First-principles data

Compound  Space group  System  measured  Theory  Remark  γ_surf [J/m2]
trigonal Al4 C1 N3 Ti8  P-3m1  (0001) surface  -  r²SCAN  -  2.28
Pt3Zn2Ga  Pmmm  (301) surface  -  r2SCAN+rVV10  -  1.53
Na2MgB4  R-3m  (0001) surface  -  r²SCAN  -  0.46
hexagonal C2 O1 Pb3 Zr6  P63/mcm  (10-12) surface  -  r²SCAN  -  1.33
hexagonal Al3 Au2 Hf3 Ir1  P-62m  (10-10) surface, t_film = 5.8 Å  -  HSE06  doubtful: it includes the strain energy of another functional's geometry  2.10
monoclinic Hf1 Mo1 Nb4 Ti2  C2/m  (10-2) surface  -  r²SCAN  -  2.19
La2FeCoO6  R-3  (11-20) surface, 10.9 Å film  -  r²SCAN  -  1.24
hexagonal La1 Rh1 Sn1  P-62m  (10-10) surface, t_film = 6.4 Å  -  SevenNet-l3i5 (machine-learned potential)  -  0.72
Ce3Ga  Pm-3m  (110) surface, ending in half a plane of Ce over CeGa  -  r²SCAN  -  1.15
trigonal Cu2 Pt1  P-3m1  (11-20) surface, t_film = 6.7 Å  -  MEAM (force field)  -  1.74
triclinic As15 Br15 S16 Te2  P1  (101) surface  -  r2SCAN+rVV10  -  0.17
IrO2  Pa-3  (100) surface  -  r²SCAN  -  2.14
m-ZrO2  -  (111) surface  ZrO2 (monoclinic, P21/c): mean surface energy 3.4 J/m² (surface enthalpy, anhydrous surface, averaged over facets, calorimetry on nanoparticles)  r²SCAN  -  1.35
hexagonal Cu1 In1 Y1  P-62m  (10-10) surface, t_film = 19.3 Å  -  r2SCAN+D3(BJ)-ATM  -  1.63
orthorhombic Al1 Ca3 Sb3  Pnma  (100) surface  -  r²SCAN  -  0.46
Ba2InAlSe5  Cmc21  (010) surface, ending in Se over Se and Al  -  r2SCAN+rVV10  -  0.57